First-principles data

RuCu2Al6 (space group P-3m1, trigonal), neutral point defect V_Cu, supercell size: 36 atoms, reference: pure elements by PET-OMAD-S (machine-learned potential) => E_f 0.78 eV
KMg2InCl6 (space group P21/m) by HSE06+D3 => mean atomic volume 23.2 A^3/atom
SbBr2 (space group I4/mcm, tetragonal) by r²SCAN+rVV10 => mean atomic volume 30.5 A^3/atom
TaW2N3 (space group P-62m, hexagonal) by WC => mean atomic volume 10.4 A^3/atom